Calculated properties

| Formula | Symmetry | Theory | C_V at 50 K [J/(mol K)] | C_V at 100 K [J/(mol K)] | C_V at 200 K [J/(mol K)] | C_V at 298 K [J/(mol K)] | C_V at 600 K [J/(mol K)] | C_V at 1000 K [J/(mol K)] | measured |
|---|---|---|---|---|---|---|---|---|---|
| gamma-ZrH | - | r²SCAN | 8.0 | 17.4 | 23.0 | 26.2 | 37.2 | 44.2 | - |
| ScRhTe | F-43m, cubic | r²SCAN | 19.5 | 47.4 | 66.0 | 70.5 | 73.8 | 74.4 | - |
| WRu3 | P-6m2, hexagonal | r²SCAN | 23.6 | 62.4 | 88.0 | 94.0 | 98.4 | 99.2 | - |
| SrCuSbOSe2 | P2_1/m, monoclinic | r²SCAN | 58.8 | 102.6 | 130.2 | 139.2 | 147.0 | 148.8 | - |
| Rb6OBr4 | R-3c, rhombohedral | r²SCAN+rVV10 | 172 | 233 | 262 | 268 | 273 | 274 | - |
| EuZnSbF | P4/nmm, tetragonal | r²SCAN | 40.8 | 72.0 | 90.8 | 95.6 | 98.8 | 99.2 | - |
| Tl5Se2I | I4/mcm, tetragonal | r²SCAN+rVV10 | 154.4 | 185.6 | 196.0 | 197.6 | 199.2 | 199.2 | - |
| TiMoC2 | R3m, rhombohedral | r²SCAN | 2.8 | 17.2 | 48.0 | 67.6 | 89.2 | 95.6 | - |
| UWB4 | Cmmm, orthorhombic | r²SCAN | 15.6 | 38.4 | 73.8 | 100.2 | 133.2 | 143.4 | - |
| BaGaAlS4 | P4/nbm, tetragonal | r²SCAN+rVV10 | 42.7 | 88.2 | 136.5 | 154.7 | 168.7 | 172.2 | - |
| ordered MgTe0.75Se0.25 | R3m, rhombohedral | r²SCAN+rVV10 | 17.6 | 31.2 | 43.0 | 46.6 | 49.0 | 49.6 | - |
| Li2NiO3 | C2/m, monoclinic | r²SCAN+U | 3.6 | 22.8 | 73.8 | 105.0 | 136.2 | 144.6 | - |
| ScOBr | Pmmn, orthorhombic | r²SCAN+rVV10 | 15.9 | 32.1 | 53.1 | 62.7 | 71.4 | 73.5 | - |
| ZnTa2O6 | Imm2, orthorhombic | r²SCAN | 28.8 | 73.8 | 138.6 | 171.9 | 207.9 | 217.8 | - |
| Sr6Te3SeS2 | C2/m, monoclinic | r²SCAN+rVV10 | 131 | 232 | 280 | 290 | 296 | 299 | - |
| antifluorite Na2S | Fm-3m | r²SCAN | 16.5 | 45.3 | 65.1 | 70.2 | 73.5 | 74.4 | heat capacity = 83 J/(mol K) |